Simulation summary

Mo3Au2 (space group No. 139) was studied in MS-B86bl, where its cell volume (10 atoms) equals 161.2 Å³.
Within PET-MAD-S 1.6 (machine-learned potential), Cu3Zn2Pd (space group No. 164) is found to have a unit cell volume (6 atoms) of 76.10 Å³.
Within HSE12s, Cd6Au (space group No. 148) is found to have a conventional cell volume (hexagonal axes) of 448.2 Å³, a number of atoms in the cell of 21 and a volume per atom of 21.34 Å³.
Within PET-MAD-S 1.6+D3(BJ) (machine-learned potential), CsCaH2F (space group No. 123) is found to have a volume of the conventional unit cell of 93.41 Å³ and a number of formula units Z of 1.
Within rev-vdW-DF2, Co2Al3 (space group No. 139) is found to have a cell volume V (Z = 2) of 122.7 Å³.
Cs2CuNbTe4 (space group No. 70) was studied in r2SCAN+rVV10, where its volume of the conventional unit cell (Z = 8) equals 2485 Å³ and its volume per atom equals 38.83 Å³.
Within DFT-r2SCAN, TiBeP (space group No. 194) is found to have a cell volume of 143.5 Å³ and a number of formula units Z of 4.
cubic perovskite CsPbF3 was studied in DFT-PBEsol, where its conventional cell volume equals 110.8 Å³, its number of atoms in the cell equals 5 and its volume per atom equals 22.17 Å³.
Within DFT-r2SCAN, KScSe2 (space group R3m) is found to have a volume of the unit cell (hexagonal axes) of 315.2 Å³, a number of formula units Z of 3 and a volume per atom of 26.27 Å³.
Sb10Te3 (space group No. 166) was studied in vdW-DF-C09, where its unit cell volume (hexagonal axes) equals 1227 Å³ and its number of atoms in the cell equals 39.
Within DFT-r2SCAN, In2SnF6 (space group No. 225) is found to have a unit cell volume (36 atoms) of 644.3 Å³ and a volume per atom of 17.90 Å³.
Within DFT-r2SCAN, Sc3Rh3Ge2As (space group No. 189) is found to have a unit cell volume (Z = 1) of 147.9 Å³ and a volume per atom of 16.43 Å³.
KCrTi2O6 (space group No. 12) was studied in r2SCAN+U, where its cell volume equals 507.2 Å³ and its number of formula units Z equals 4.
α-CoI2 (space group P-3m1) was studied in r2SCAN+rVV10, where its unit cell volume equals 91.74 Å³ and its number of formula units Z equals 1.
Cd2ZnS3 (space group Imm2) was studied in DFT-r2SCAN, where its unit cell volume equals 279.3 Å³, its number of formula units Z equals 2 and its volume per atom equals 23.28 Å³.
LaYAl2O6 (space group R32) was studied in DFT (LDA), where its volume of the conventional unit cell (hexagonal axes) equals 305.5 Å³ and its number of atoms in the cell equals 30.